Calculated properties

| Compound | Symmetry | Method | Result |
|---|---|---|---|
| CsRbTe2 | Pmc21 | r²SCAN+rVV10 | volume of the conventional unit cell 331.5 Å³; number of formula units Z 2 |
| TiTaC2 | P4/mmm | r2SCAN meta-GGA | volume of the conventional unit cell 42.62 Å³; number of atoms in the cell 4; volume per atom 10.65 Å³ |
| GeSb2Se4 | R3m, No. 160 | rev-vdW-DF2 | volume of the conventional unit cell (hexagonal axes) 546.9 Å³; number of formula units Z 3 |
| Mg3AlSn4 | Pmmm, No. 47 | BEEF-vdW | volume of the conventional unit cell (Z = 1) 192.4 Å³ |
| Co5Al3O12 | Pc, No. 7 | r2SCAN meta-GGA | volume of the conventional unit cell (Z = 2) 338.8 Å³; volume per atom 8.470 Å³ |
| In6AlN7 | I4/mmm | r2SCAN meta-GGA | volume of the conventional unit cell (Z = 2) 339.9 Å³ |
| SrZnInGa2 | C2 | OFR2 | volume of the conventional unit cell 215.8 Å³; number of formula units Z 2 |
| In2NP | P-6m2, No. 187 | rev-vdW-DF2 | volume of the conventional unit cell 86.13 Å³; number of formula units Z 1; volume per atom 21.53 Å³ |
| Ti2NiPd5 | I4/mmm, No. 139 | DFT (PBEsol) | volume of the conventional unit cell (16 atoms) 223.5 Å³; volume per atom 13.97 Å³ |
| YAg2Zn2 | I4/mmm, No. 139 | SevenNet-l3i5 (machine-learned potential) | volume of the conventional unit cell 199.3 Å³; number of atoms in the cell 10 |
| HoAlGe | Cmcm, No. 63 | r2SCAN meta-GGA | volume of the conventional unit cell 238.3 Å³; number of formula units Z 4 |
| BeHg2STe2 | P6_3mc, No. 186 | r2SCAN meta-GGA | volume of the conventional unit cell (12 atoms) 333.6 Å³ |